Ba₂ZrPbO₆ [P4/mmm, tetragonal]
functional: revPBE
volume of the conventional unit cell (Z = 1): 159.9 Å³
volume per atom: 15.99 Å³

RbTlSc₂S₄ [P6̄m2, hexagonal]
functional: DFT-PBEsol
conventional cell volume (Z = 1): 182.3 Å³

Rb₂CaCl₂I₂ [I4/mmm, tetragonal]
functional: DFT (r2SCAN)
conventional cell volume (14 atoms): 538.9 Å³
volume per atom: 38.49 Å³

CsSrAs [P4/nmm, tetragonal]
functional: DFT (r2SCAN)
unit cell volume (6 atoms): 249.6 Å³

Mn₃Pd₇ [C2/m, monoclinic]
functional: DFT (r2SCAN)
cell volume V: 297.8 Å³
number of atoms in the cell: 20

Mg₂PdAu₃Zn₁₀ [Cm, monoclinic]
functional: DFT-PBEsol
unit cell volume (Z = 2): 496.7 Å³

rock-salt LuS [Fm-3m]
functional: DFT (r2SCAN)
cell volume V (8 atoms): 154.1 Å³

Bi4O2(SO4)S3 [Cm]
functional: r2SCAN+rVV10
volume of the unit cell (Z = 2): 525.8 Å³
volume per atom: 18.78 Å³

InAl₄PSb₄ [I4̄, tetragonal]
functional: DFT (r2SCAN)
volume of the unit cell: 565.9 Å³
number of formula units Z: 2

InAlSe₂S [Cmc2₁, orthorhombic]
functional: r2SCAN+rVV10
conventional cell volume (20 atoms): 491.4 Å³

trigonal Cs₃Sb₂Cl₉ [P321, trigonal]
functional: r2SCAN-L
cell volume (14 atoms): 465.9 Å³

FeGe₂I₆ [C2/m, monoclinic]
functional: r2SCAN+rVV10
volume of the conventional unit cell (Z = 2): 642.8 Å³

Li₂MgSiO₄ [I4̄2m, tetragonal]
functional: r2SCAN+U
conventional cell volume: 160.6 Å³
number of atoms in the cell: 16
volume per atom: 10.04 Å³

Pb₃CdS₄ [Pmmm, orthorhombic]
functional: AM05
cell volume: 194.8 Å³
number of formula units Z: 1
volume per atom: 24.35 Å³

Tl₂BaSnTe₄ [P4̄2₁c, tetragonal]
functional: r2SCAN+rVV10
conventional cell volume (Z = 2): 565.3 Å³

Rh₁₅Pt₈Sn₅ [R3̄m, rhombohedral]
functional: DFT (r2SCAN)
unit cell volume (hexagonal axes): 1273 Å³
number of formula units Z: 3

Pr₂BiN [P4/nmm, tetragonal]
functional: DFT (r2SCAN)
volume of the conventional unit cell (Z = 2): 216.1 Å³

RbW₃O₉ [P6/mmm, hexagonal]
functional: DFT (r2SCAN)
unit cell volume: 180.3 Å³
number of atoms in the cell: 13
volume per atom: 13.87 Å³

ordered InSe₀.₅S₀.₅ [Pmn2₁, orthorhombic]
functional: PET-OMat-S (machine-learned potential)
cell volume V: 222.9 Å³
number of atoms in the cell: 8
volume per atom: 27.86 Å³

Hf₃SSe₅ [P31m, trigonal]
functional: r2SCAN+D3(BJ)
volume of the unit cell (Z = 1): 223.2 Å³

ZrAuZn₄ [I4̄m2, tetragonal]
functional: DFT (r2SCAN)
conventional cell volume (12 atoms): 190.7 Å³

alpha-NaFeO2-type KBiS₂
functional: DFT-PBE
cell volume V (hexagonal axes): 334.4 Å³
number of formula units Z: 3
volume per atom: 27.87 Å³

Ga₇AsSb₆ [R3m, rhombohedral]
functional: DFT (r2SCAN)
unit cell volume (hexagonal axes, Z = 3): 1175 Å³

Sr4CaS5 [I4/mmm]
functional: SOGGA11
conventional cell volume: 551.7 Å³
number of atoms in the cell: 20